First-principles data

- PdFeZr2Sb2 (I-42d, No. 122): r2SCAN + spin-orbit coupling (remark: The undoped crystal's own electrons and holes change the coefficient by 10 μV/K or more up to 10¹⁸ per cm³ at 600 K and up to 10¹⁹ at 900 K, and the second set's often at heavier doping and lower temperature too. Those values, of which some even have their sign reversed, hang on the gap, and on giving electrons and holes the same relaxation time. HSE06 gives these bands a gap of 1.12 eV) intrinsic electron or hole concentration at 600 K 9.3e+16 per cm³, intrinsic electron or hole concentration at 900 K 2.9e+18 per cm³
- ordered GaAs0.25P0.75 (P-43m, No. 215): HSE06 + spin-orbit coupling intrinsic electron or hole concentration at 900 K 3.6e+14 per cm³
- AuAgBaSiTe4 (C2, No. 5): HSE06 + spin-orbit coupling intrinsic electron or hole concentration at 300 K 2.2e+15 per cm³, intrinsic electron or hole concentration at 600 K 3.9e+17 per cm³, intrinsic electron or hole concentration at 900 K 2.8e+18 per cm³
- K2SrCdSb2 (Pmc21): r2SCAN + spin-orbit coupling (remark: The undoped crystal's own electrons and holes change the coefficient by 10 μV/K or more up to 10¹⁸ per cm³ at 600 K and up to 10¹⁹ at 900 K, and the second set's often at heavier doping and lower temperature too. Those values hang on the gap, and on giving electrons and holes the same relaxation time. r2SCAN usually makes a gap too narrow. HSE06 gives these bands a gap of 0.73 eV) intrinsic electron or hole concentration at 300 K 5.4e+13 per cm³, intrinsic electron or hole concentration at 600 K 5.3e+16 per cm³, intrinsic electron or hole concentration at 900 K 7.6e+17 per cm³
- Cu3CsO2 (P-3m1, No. 164): r2SCAN + spin-orbit coupling intrinsic electron or hole concentration at 900 K 6.8e+15 per cm³
- Bi2AsS2 (C2/m, No. 12): r2SCAN + spin-orbit coupling (remark: The undoped crystal's own electrons and holes change the coefficient by 10 μV/K or more up to 10¹⁹ per cm³ at 300 K, up to 10¹⁹ at 600 K and up to 10²⁰ at 900 K, and the second set's often at heavier doping and lower temperature too. Those values, of which some even have their sign reversed, hang on the gap, and on giving electrons and holes the same relaxation time. r2SCAN usually makes a gap too narrow. HSE06 gives these bands a gap of 0.12 eV) intrinsic electron or hole concentration at 300 K 2.6e+18 per cm³, intrinsic electron or hole concentration at 600 K 1.5e+19 per cm³, intrinsic electron or hole concentration at 900 K 3.7e+19 per cm³
- Ag3YSe3 (R-3, No. 148): r2SCAN + spin-orbit coupling (remark: The undoped crystal's own electrons and holes change the coefficient by 10 μV/K or more up to 10¹⁸ per cm³ at 900 K, and the second set's often at heavier doping and lower temperature too. Those values hang on the gap, and on giving electrons and holes the same relaxation time. r2SCAN usually makes a gap too narrow. HSE06 gives these bands a gap of 1.49 eV) intrinsic electron or hole concentration at 600 K 1e+15 per cm³, intrinsic electron or hole concentration at 900 K 6.5e+16 per cm³
- cubic Hf3N4: r2SCAN + spin-orbit coupling intrinsic electron or hole concentration at 600 K 3.5e+14 per cm³, intrinsic electron or hole concentration at 900 K 3.9e+16 per cm³
- SnS2 (R-3m): r2SCAN + spin-orbit coupling intrinsic electron or hole concentration at 900 K 7.9e+15 per cm³
- Ag6TeO6 (R-3, No. 148): r2SCAN + spin-orbit coupling (remark: The undoped crystal's own electrons and holes change the coefficient by 10 μV/K or more up to 10¹⁹ per cm³ at 600 K and up to 10²⁰ at 900 K, and the second set's often at heavier doping and lower temperature too. Those values, of which some even have their sign reversed, hang on the gap, and on giving electrons and holes the same relaxation time. r2SCAN usually makes a gap too narrow. HSE06 gives these bands a gap of 1.20 eV) intrinsic electron or hole concentration at 300 K 2.3e+16 per cm³, intrinsic electron or hole concentration at 600 K 3.5e+18 per cm³, intrinsic electron or hole concentration at 900 K 2.3e+19 per cm³
- inverse spinel SnZn2O4 (Imma, No. 74): r2SCAN + spin-orbit coupling intrinsic electron or hole concentration at 900 K 6.2e+15 per cm³
- HgGeS (P3m1, No. 156): HSE06 + spin-orbit coupling intrinsic electron or hole concentration at 600 K 1.2e+16 per cm³, intrinsic electron or hole concentration at 900 K 4.5e+17 per cm³